DFT results

Formula  Symmetry  Theory  Result
Ti2Tl2O7  Fd-3m  r²SCAN  cell volume (88 atoms) 1041 Å³
ScAgBaS3  Cmcm  r²SCAN  cell volume (Z = 4) 548.6 Å³